Computed values

Compound; Space group; Case; Method; Computed band-gap bowing [eV]
Cu2ZnGe0.875Sn0.125S4; No. 121; random-alloy phase; HSE06; 0.12